* AlGaSb2 [I-42d], antimony-on-aluminum antisite defect (Sb_Al), under the most favorable growth conditions for the defect: r²SCAN+rVV10 with HSE06 band edges (remark: further charges may be stable) defect formation energy ΔHD,q (q = -4, EF = EV) 7.97 eV